According to r2SCAN+U, magnesium vanadium oxide (MgV₃O₄) in C2/m, monoclinic has a total magnetic moment per formula unit of 0.00 μB.
According to r²SCAN, Pb2MnF6 in C2/m has a total magnetic moment of 0.00 μB per formula unit.
According to r2SCANh, gadolinium copper oxide (Gd₃CuO₆) in P1̄, triclinic has a magnetic moment of 0.00 μB per formula unit.
At the r²SCAN level, SrNi2Rh in R3m shows a total magnetic moment of 1.7 μB per formula unit.
At the r²SCAN level, potassium lithium manganese sulfide (KLiMnS₂) in I4̄m2, tetragonal shows a total spin moment per formula unit of 0.00 μB.
At the HSE level, PtSiS in Pbca, orthorhombic shows a net magnetic moment per formula unit of 0.00 μB.
According to r2SCANh, TaO(AsO₄) in C2, monoclinic has a net moment of 0.00 μB per formula unit.
At the HSE06+D3 level, magnesium molybdenum selenide (Mg₃Mo₂Se₇) in P312, trigonal shows a total spin moment per formula unit of 0.00 μB.
At the optB88-vdW level, Ti₄Ru₅Ni intermetallic in P4/mmm, tetragonal shows a magnetic moment per formula unit of 0.47 μB.
At the r²SCAN level, La3Si2O in C2/c shows a total spin moment of 0.00 μB/formula unit.
According to GGA-PBE, Na₄OBr₂ in I4/mmm, tetragonal has a magnetic moment of 0.00 μB per formula unit.
At the r²SCAN level, BeB₂O₄ in Cmc2₁, orthorhombic shows a total spin moment of 0.00 μB per formula unit.
According to r²SCAN, CsBa3Ni8Ge2As6 in P4/mmm has a magnetic moment of 0.00 μB/formula unit.
At the r²SCAN level, sodium phosphorodithioate (Na₃PO₂S₂) in P2₁/c, monoclinic shows a net magnetic moment of 0.00 μB/formula unit.
At the r²SCAN level, V₂Mn₅Co₂Al₃ intermetallic in P3̄m1, trigonal shows a magnetic moment of 2.25 μB/formula unit.
At the DFT-LDA level, VSe in Cmcm shows a magnetic moment of 0.00 μB per formula unit.
At the vdW-DF-cx level, scandium vanadium chloride (ScVCl₆) in P3̄1m, trigonal (remark: another spin order may be lower) shows a magnetic moment of 2.0 μB/formula unit.
According to r²SCAN, Sr₂BN₂F in Pnma, orthorhombic has a total magnetic moment of 0.00 μB/formula unit.
At the GGA-PBEsol level, bunsenite (nickelous oxide) (remark: not the ground state) shows a total spin moment of 1.60 μB/formula unit.
According to r²SCAN, CsRbPbSn in C2/c has a total magnetic moment per formula unit of 0.00 μB.
At the r2SCAN+rVV10 level, AgSbSe2 in R-3m shows a magnetic moment of 0.00 μB/formula unit.
According to HSE, Mg2VO4 in C2/m (remark: another spin order may be lower) has a magnetic moment per formula unit of 1.00 μB.
According to GGA-PBEsol, zirconium nickel arsenide (ZrNiAs) in Pnma, orthorhombic has a total magnetic moment of 0.00 μB per formula unit.
According to r²SCAN, Ni3P4S2 in P21/c has a net magnetic moment of 0.00 μB per formula unit.